We ran DFT-r2SCAN on Ba2CuAuO4 (barium copper gold oxide) (space group P4/mmm) (remark: metallic, and in good metals electrons carry most of the heat) and found that its bulk over shear modulus is 2.31, its longitudinal sound speed is 4.02 km/s, its transverse sound speed is 2.11 km/s, its mean sound speed is 2.36 km/s, its Debye temperature is 274 K and its minimum lattice thermal conductivity is 0.70 W/(m K).